formula & symmetry & method & result \\
\hline
tetragonal TiPbO3 & #99 & PBEsol & volume of the conventional unit cell (Z = 1) 62.91 Å³ \\
tetragonal Cd2SO & #123 & PET-MAD-S 1.6 (machine-learned potential) & unit cell volume (4 atoms) 66.96 Å³ \\
rhombohedral SnCdS2 & #160 & rev-vdW-DF2 & cell volume V (hexagonal axes) 334.0 Å³; number of formula units Z 3; volume per atom 27.83 Å³ \\
Al3PAs2 & Cmc21 & r2SCAN+SOC & volume of the unit cell (Z = 4) 529.7 Å³ \\
In3Ga4P6As & Cm & PBEsol & unit cell volume (Z = 2) 633.6 Å³ \\
calcium ferrite-type In2SrO4 & - & r²SCAN & volume of the unit cell (28 atoms) 372.1 Å³ \\
monoclinic Y2PTe & #12 & optB88-vdW & volume of the conventional unit cell (8 atoms) 207.5 Å³ \\
tetragonal RhMnHf2 & #123 & r²SCAN & cell volume V (Z = 1) 65.08 Å³ \\
KNaSe & F-43m & LDA & unit cell volume 358.4 Å³; number of atoms in the cell 12 \\
NaCl-type InTe & - & BEEF-vdW & volume of the conventional unit cell (8 atoms) 258.3 Å³ \\
Sc5Ru4Ga & P4/mmm & vdW-DF2 & conventional cell volume 180.9 Å³; number of atoms in the cell 10 \\
tetragonal Cu6Gd2As2P3 & #139 & PBE+U & unit-cell volume 424.8 Å³; number of atoms in the cell 26 \\
PdNiSi2 & Pmn21 & r²SCAN & volume of the unit cell (Z = 2) 107.5 Å³ \\
Sc4PAsBi2 & P2/m & LDA & volume of the unit cell (8 atoms) 173.0 Å³ \\
AlAs & - & PBE & unit cell volume 188.7 Å³; number of atoms in the cell 8; volume per atom 23.59 Å³ \\
trigonal ordered Mg0.5Cd1.5Cu3Si & #156 & r²SCAN & volume of the unit cell 173.0 Å³; number of atoms in the cell 12 \\
cubic YLiCs2F6 & #225 & r²SCAN & unit cell volume 681.6 Å³; number of atoms in the cell 40; volume per atom 17.04 Å³ \\
Be35NbO36 & P1 & r²SCAN & unit cell volume (72 atoms) 510.5 Å³; volume per atom 7.090 Å³ \\
monoclinic BiLa2Tl3Te6 & #12 & r2SCAN+rVV10 & unit cell volume (Z = 2) 877.7 Å³ \\
tetragonal SrTiO3 & I4/mcm & PBE & unit cell volume 244.5 Å³; number of formula units Z 4 \\
trigonal Al4C2SeS & #156 & rev-vdW-DF2 & unit cell volume 129.0 Å³; number of formula units Z 1; volume per atom 16.12 Å³ \\
rhombohedral In & #166 & r²SCAN & unit-cell volume (hexagonal axes, 3 atoms) 81.45 Å³ \\
orthorhombic Cu3Pd & #47 & PBEsol & unit cell volume (4 atoms) 48.89 Å³; volume per atom 12.22 Å³ \\
trigonal ordered Hf1.5Zr0.5CSn & #156 & PET-MAD-S 1.6 (machine-learned potential) & conventional cell volume 140.3 Å³; number of atoms in the cell 8 \\